## SnIn2Se4 (#12)
DFT-r2SCAN results
volumetric mass density: 5.729 g/cm³
mean nearest-neighbor separation: 2.751 angstrom
a: 15.00 angstrom
length of lattice vector b: 4.087 angstrom
unit-cell edge length c: 6.834 angstrom
β (conventional cell): 113.2 deg

## RuInF6 (#12)
r2SCAN+rVV10 results
elastic constant C46: 5.7 GPa

## ZrGeO4 (I41/a), O vacancy, in the growth that favours it most
r2SCAN with HSE06 band edges results
remark: further charges may be stable
ΔHf (EF = E_VBM + Eg/2): 1.49 eV

## Sr4AsBiO (#107)
r2SCAN+D3(BJ)-ATM results
ε(0): 18.7